{"formula": "theta-Al2O3", "sg": "C2/m", "case": "Hf on Al's site next to N on O's site", "xc": "HSE", "M_tot (q = +2) [μ_B]": 0, "M_tot (q = +1) [μ_B]": 1, "M_tot (q = 0) [μ_B]": 0, "M_tot (q = -1) [μ_B]": 1, "M_tot (q = -2) [μ_B]": 0}